First-principles data

- SrScSi4N7 (P63mc): diffusion Monte Carlo on cohesion (with LDA's fixed nodes, against r2SCAN) cohesive energy correction ΔE_coh from diffusion quantum Monte Carlo 0.02 eV per atom